DFT results

compound	space group	system	functional	result
GaNbO4 (gallium niobate)	C2/m	600 K	r2SCAN	median free path (heat carriers) 18 nm; median speed (heat carriers) 3.3 km/s; median lifetime (heat carriers) 4.4 ps
FeF6	C2/c	-	HSE06	sizes of the largest moments within atomic spheres (Fe) 3.18 μB; sizes of the largest moments within atomic spheres (F) 0.12 μB
LaNbO4 (lanthanum niobate)	I41/amd	-	PBEsol	lowest optical phonon at the zone centre (negative if imaginary) 77.02 cm⁻¹; mean lattice thermal conductivity at 300 K 5.383 W/(m K); lattice thermal conductivity across the c axis at 300 K 4.827 W/(m K); lattice thermal conductivity along the c axis at 300 K 6.497 W/(m K); mean lattice thermal conductivity at 300 K with a single isotope of each element 5.386 W/(m K)
SmPdCd	P-62m	-	r2SCAN	density 9.18 g/cm³; energy above competing phases -12 meV/atom; states at Fermi level 0.70 per eV per atom
AgBiVO5	C2/c	-	r2SCAN	colour CIELAB (L*) 47; colour CIELAB (a*) -1; colour CIELAB (b*) -8; colour CIELAB (C*) 8
ZrS3 (zirconium trisulfide)	P21/m	-	rev-vdW-DF2	net magnetic moment 0.00 μB/atom
Ti2CrNi	P4/mmm	-	r2SCAN	wavelength (dip in reflectance) 580 nm; reflectance (dip in reflectance) 48 %
ScZrAsP	P4/mmm	-	r2SCAN	reflectance (450 nm) 38 %; reflectance (550 nm) 37 %; reflectance (633 nm) 34 %; reflectance (650 nm) 35 %